Calculated properties

We ran r²SCAN on V6AuSb (space group Pm-3, #200) and found that its Sb quadrupolar coupling magnitude is 30.2 MHz and its highest NQR transition frequency for Sb is 9.06 MHz.
When NbNiGa (space group P63/mmc, #194) is calculated with r²SCAN, the Ni quadrupolar coupling magnitude is 2.82 MHz, the highest NQR transition frequency for Ni is 1.41 MHz, the zz component of the Ga electric-field-gradient tensor in its principal axis system is 8.05 ×10²¹ V/m², the EFG asymmetry parameter η at the Ga site is 0.00, the Ga quadrupolar coupling magnitude is 33.3 MHz and the highest NQR transition frequency for Ga is 16.6 MHz.